Computed values

At the PBEsol level, Sc2InSbTe2 [P-4m2, no. 115] shows a crystallographic density Dx of 6.67 g/cc, a decomposition energy (negative if stable) of 65 meV atom⁻¹ and a N(EF) of 0.57 per eV per atom.
At the r²SCAN+rVV10 level, Na2BaGeTe4 [I-42m, no. 121] shows an absolute value of the nuclear quadrupole coupling constant of barium of 31.4 MHz, a highest ν_NQR(Ba) of 15.7 MHz, an electric field gradient Vzz at Ge of 0.94 ×10²¹ V/m², an asymmetry parameter of the electric field gradient at Ge of 0.00, an absolute value of the nuclear quadrupole coupling constant of germanium of 4.46 MHz and a highest ν_NQR(Ge) of 0.743 MHz.
According to r²SCAN+rVV10, C6H8MnN8O4 [Pnnm, no. 58] (remark: elastically unstable) has a C44 of -2.2 GPa, a C55 of 0.0 GPa and a C66 of 3.6 GPa.
At the r²SCAN+rVV10 with HSE06 band edges level, CaO(100) (Fm-3m) on top of Ca2Si(001) (Pnma) shows a hole barrier from CaO into Ca2Si of -3.68 eV and an electron barrier from Ca2Si into CaO of 0.959 eV.
According to r²SCAN+rVV10, the (010) surface of TlCu3In6SiTe13 [P1] has a specific surface energy of 0.4 J m⁻².
At the r2SCAN level, the (1-11) surface of AgHg2Si2F13 [P-1] shows a specific surface energy of 0.2 J m⁻².
According to HSE06+D3, Ag2SiTeS2 [Cmc21] has a maximum phonon frequency ω_max at Γ (HSE06, no NAC) of 580 cm^-1, a HSE06 IR intensity ratio I_max/ΣI of 34 %, a band strength A of the most intense infrared absorption with the HSE06 hybrid functional of 582 km/mol per formula unit, a ΣI_IR/V (all modes, HSE06) of 12.41 km/mol per Å³ and a strongest IR-active phonon frequency from the HSE06 hybrid functional of 579 cm^-1.
At the r2SCAN level, NiPt5Cu4 [P4/mmm] shows a B0 of 219 GPa.
At the r2SCAN level, a random solid solution of Al3FeC3 [R-3m, no. 166] shows a mean absolute spin magnetic moment within Fe atomic spheres of 2.85 μ_B.
According to r2SCAN, the Ba-In-Sn compound BaInSn [P6_3/mmc, no. 194] has a small-sphere absorption in water over the 400–700 nm range of 16 μm²/μm³ and a small-sphere absorption in water over the 700–1350 nm range of 4.2 μm²/μm³.
According to r2SCAN, a (11-20) slab of Ir-Co-Zn compound Ir2CoZn [R3m, no. 160] (8.1-Å-thick slab) (remark: doubtful) has a work function Φ of 4.4 eV.
At the r2SCAN level, the Hf-Zr-Sn compound Hf3Zr2Sn2 [C2/m, no. 12] shows an avg. Bader vol. (Hf) of 20.1 Å^3, an avg. Bader vol. (Zr) of 18.9 Å^3 and an avg. Bader vol. (Sn) of 28.5 Å^3.
According to r²SCAN+U, CaMn(CO3)2 [R-3] has a paramagnetic Curie temperature θp of -12 K.
At the r2SCAN level, Cs2Li2HfS4 (cesium lithium hafnium sulfide) [C2/m, no. 12] shows an electron DOS effective mass of 1.8 m_e, a NC (300 K) of 6.2e+19 cm⁻³, an energy difference between the first and second conduction bands of 1.45 eV, an effective mass of a hole (m*h) of 1.1 m_e, a hole density-of-states effective mass of 2.5 m_e and an effective density of states in the valence band at 300 K of 9.8e+19 cm⁻³.
At the r2SCAN level, CuNiSe3 (copper nickel selenide) [C2/m, no. 12] shows a ρλ figure of merit along the worst transport axis of 58.5 ×10⁻¹⁶ Ω m².
At the r²SCAN+U level, Li3In3CrCl8 (lithium indium chromium chloride) [C2/m, no. 12] shows a μ0M of 0.13 T.
At the r2SCAN level, Ba2SbTaO6 [C2/m] (remark: doubtful) shows a me* of 0.49 m_e.
At the r²SCAN+U level, Cs3CaNp2O9 (cesium calcium neptunium oxide) [P3m1, no. 156] shows a total spin magnetic moment with spin-orbit coupling of 0.94 μB per formula unit.
At the r²SCAN+rVV10 level, a (001)-oriented Li2SrSiSe4 surface [I-42m, no. 121] shows a specific surface energy of 0.6 J m⁻².
At the r²SCAN+rVV10 with HSE06 band edges level, a Mg-for-Al substitution (MgAl) in Cs3Al2Sb3 (cesium aluminum antimonide) [P2_1/m, no. 11] (in the growth limit that most favours this defect) (remark: further charges may be stable) shows an energy of defect formation with the Fermi level at the gap centre of 0.23 eV.
According to r²SCAN+rVV10 with HSE06 band edges, a Se-for-Br substitution (SeBr) in ThNBr [P4/nmm, no. 129] (in the growth limit that most favours this defect) (remark: further charges may be stable) has a formation energy at the VBM for charge state +1 of 1.37 eV, a formation energy at the VBM for charge state 0 of 1.26 eV and a formation energy at the VBM for charge state -1 of 2.09 eV.
At the r2SCAN level, the Y-Mg-Ag compound YMg3Ag [P2_1/m, no. 11] shows a C44 of 6.1 GPa, a C55 of 26.8 GPa, a C66 of 12.8 GPa, a C15 of -1.8 GPa, a C25 of 0.3 GPa and a C35 of -5.8 GPa.
According to PET-OMat-S (machine-learned potential), the Ca-Cu-In compound Ca2Cu2In [Immm, no. 71] (using the Ba2Cu2In cell parameters) (remark: doubtful: it relaxed to a cell whose proportions differ from the given one's by over 8%) has a lowest optical-branch frequency at the BZ center (negative for an imaginary mode) of 49.91 cm^-1.
At the RPBE level, a (131) slab of Ta-Pd compound TaPd5 [Cmmm, no. 65] (slab: large) shows an O adsorption energy (RPBE) of -0.97 eV, a CO adsorption energy (RPBE) of -1.17 eV and a ΔE(*O) − ΔE(*CO) (GGA-RPBE) of 0.196 eV.